Computed values

1. Y5PdCu4 (P4/mmm): r2SCAN mean net atomic charge of Y from Bader analysis 1.54 e, mean net atomic charge of Pd from Bader analysis -1.70 e, mean net atomic charge of Cu from Bader analysis -1.50 e
2. Mn2Pd9Zn (P4/mmm): r2SCAN ħω_p 3.97 eV, rms band velocity at the Fermi level 3.05 ×10⁵ m/s, resistivity–mean free path product (ρλ) 11.6 ×10⁻¹⁶ Ω m², plasma frequency along the direction where it is lowest 3.15 eV, ωp,max 4.32 eV, ρ0λ along the best axis 9.87 ×10⁻¹⁶ Ω m²
3. La2OSeF2 (R-3m): AM05 conduction-band effective mass 1.48 m₀
4. AgV2O6 (P-1): r2SCAN and HSE06 highest infrared-active longitudinal optical mode frequency 932 cm^-1
5. Sc12ZnAl3 (P4/mmm): r2SCAN scandium 3d occupation number per atom 1.9, mean energy of the filled scandium 3d states measured from the Fermi level -1.05 eV, zinc 3d occupation number per atom 9.9, mean energy of the filled zinc 3d states measured from the Fermi level -6.72 eV, aluminum 3p occupation number per atom 2.8, mean energy of the filled aluminum 3p states measured from the Fermi level -1.82 eV
6. hcp Co (P63/mmc), (10-11) surface, ending in Co over Co: r2SCAN Δz of surface Co (positive away from the slab center) -0.03 angstrom
7. C12H20BPSi (P2_1): r2SCAN+rVV10 shifted to the HSE06 gap n(0) 1.73, ε∞ 2.99, 589 nm refractive index 1.76, long-wavelength Δn 0.167, birefringence at 589 nm 0.187, Abbe number Vd 34
8. Ni2ZrIn (Pmma): r2SCAN L* 79, CIE a* 1, CIELAB b* 4, C*ab 4